DFT results

crystal	symmetry	system	functional	remark	result
Cs2TlCl3	Immm	-	r2SCAN	doubtful	hole mass (harmonic mean over directions) 1.477 m_e
CdHgMg4S4Se2	Pm, #6	-	r2SCAN	-	hole mass (harmonic mean over directions) 0.423 m_e; shear modulus (Hill average) 17.87 GPa; Young's modulus (Hill average) 48.46 GPa; energy of mixing from HgMg2S2Se and CdMg2S2Se in the R3m structure 0.072 meV/atom; Poisson's ratio (Hill average) 0.356; longitudinal speed of sound in a polycrystal 4.525 km/s
ordered Mg0.8Hg0.2Se	R-3m, #166	-	vdW-DF3-opt1	doubtful: the gap is so narrow that the bands may be inverted	hole mass (harmonic mean over directions) 0.495 m_e
CsLiPdF6	P312	-	r2SCAN	doubtful	hole mass (harmonic mean over directions) 5.934 m_e
Cs2SiS3	C2/m	+3% uniaxial strain along [100]	EV93	doubtful	hole mass (harmonic mean over directions) 2.971 m_e
LaNaNbO6Sc	R3, #146	-	EV93	-	hole mass (harmonic mean over directions) 2.287 m_e
ordered Cd0.875Hg0.125Te	P3m1, #156	-	r2SCAN	-	hole mass (harmonic mean over directions) 0.224 m_e
cesium potassium manganese sulfide (CsK2MnS4)	I-42m, #121	-	r2SCAN	doubtful	hole mass (harmonic mean over directions) 2.629 m_e
gallium aluminum phosphide (Ga2AlP3)	Cm, #8	-	PBEsol+D3	-	hole mass (harmonic mean over directions) 0.304 m_e
rubidium lanthanum yttrium oxide (Rb2LaYO4)	P2/m, #10	-	TASK	-	hole mass (harmonic mean over directions) 1.185 m_e
Ba2Sb2S5	P21/c	-	TASK	-	hole mass (harmonic mean over directions) 0.883 m_e
AsBr2Ca4Sb	I-4m2, #119	-	LDA	-	hole mass (harmonic mean over directions) 0.400 m_e
N6Sb4Se	Pnnm, #58	-	TASK	-	hole mass (harmonic mean over directions) 2.144 m_e
orthorhombic tridymite (O2Si)	C2221, #20	-	rev-vdW-DF2	doubtful	hole mass (harmonic mean over directions) 2.458 m_e
tetragonal CHN	-	at 1 GPa	r²SCAN+D4	doubtful	hole mass (harmonic mean over directions) 2.311 m_e
C4H4I2HgN2	C2/c, #15	on the lattice of C4H4Br2HgN2	rVV10	-	hole mass (harmonic mean over directions) 0.435 m_e
C2InKO6	R-3, #148	-	r2SCAN	doubtful	hole mass (harmonic mean over directions) 3.554 m_e
Cs2ZnCl4	I4/mmm	-	r²SCAN+D3(BJ)-ATM	doubtful	hole mass (harmonic mean over directions) 1.284 m_e
Cd2Al2SiGeN6	P1	-	PBEsol	-	hole mass (harmonic mean over directions) 1.626 m_e; shear modulus (Hill average) 93.62 GPa; Young's modulus (Hill average) 240.1 GPa; highest zone-centre vibration of the computed cell 872.7 cm⁻¹; energy of mixing from CdAlSiN3 and CdAlGeN3 in the P21 structure 2.321 meV/atom; Poisson's ratio (Hill average) 0.282
N	P63/mmc, #194	-	LDA	doubtful	hole mass (harmonic mean over directions) 2.728 m_e
yttrium lutetium aluminum oxide (YLuAl2O6)	P4/mmm, #123	-	PBEsol	-	hole mass (harmonic mean over directions) 0.725 m_e
barium strontium antimonide (Ba2SrSb2)	P-3m1, #164	-	vdW-DF2	-	hole mass (harmonic mean over directions) 0.283 m_e
KBiSTe	R3m	-	r2SCAN	doubtful	hole mass (harmonic mean over directions) 2.205 m_e
AgLiO4ThTl2	Cm, #8	-	r2SCAN	-	hole mass (harmonic mean over directions) 0.773 m_e
BaLaO6SrTa	Cm, #8	-	mBEEF	doubtful	hole mass (harmonic mean over directions) 4.063 m_e
Cd2Zn3Te5	R3m	-	r2SCAN	-	hole mass (harmonic mean over directions) 0.291 m_e
silver zinc indium sulfide (AgZn2InS4)	I-42m, #121	-	WC	-	hole mass (harmonic mean over directions) 0.328 m_e
ordered Hf0.5Zr0.25Ti0.25PtS4	C2/m, #12	-	rev-vdW-DF2	-	hole mass (harmonic mean over directions) 0.569 m_e
GePtSe	P213, #198	-	PBEsol	-	hole mass (harmonic mean over directions) 0.262 m_e
In6SSe2Te3	P1, #1	-	vdW-DF3-opt2	-	hole mass (harmonic mean over directions) 0.276 m_e
AgLiMgSe4Ti	I-4, #82	-	r²SCAN+D3(BJ)-ATM	-	hole mass (harmonic mean over directions) 1.220 m_e
Br4Rb2Se	I4/mmm, #139	-	r2SCAN	-	hole mass (harmonic mean over directions) 5.400 m_e